DFT results

- ScNi<sub>3</sub>Si<sub>2</sub> [P6/mmm, hexagonal]: DFT (PBE) unit cell volume 79.32 Å³, number of formula units Z 1
- Ti<sub>2</sub>GeC [R-3m, rhombohedral]: r2SCAN meta-GGA unit cell volume (hexagonal axes, 12 atoms) 161.2 Å³, volume per atom 13.43 Å³
- CuGa<sub>3</sub>As<sub>2</sub>Te<sub>2</sub> [P-4m2, tetragonal]: PET-MAD-S 1.6+D3(BJ) (machine-learned potential) unit cell volume (8 atoms) 197.1 Å³
- Mo<sub>2</sub>O<sub>3</sub> [R-3c, rhombohedral]: r2SCAN meta-GGA unit cell volume (hexagonal axes) 313.6 Å³, number of formula units Z 6
- rocksalt RbI [Fm-3m, cubic]: HSEsol unit cell volume 389.5 Å³, number of atoms in the cell 8, volume per atom 48.69 Å³
- KCuO [I4/mmm]: r2SCAN meta-GGA unit cell volume (24 atoms) 469.0 Å³
- SrPdAu<sub>4</sub> [Amm2, orthorhombic]: PET-OMat-S (machine-learned potential) unit cell volume (Z = 2) 254.6 Å³, volume per atom 21.22 Å³
- cubic antiperovskite Sr<sub>3</sub>SnO: PBEsol+D3 unit cell volume (5 atoms) 129.7 Å³, volume per atom 25.94 Å³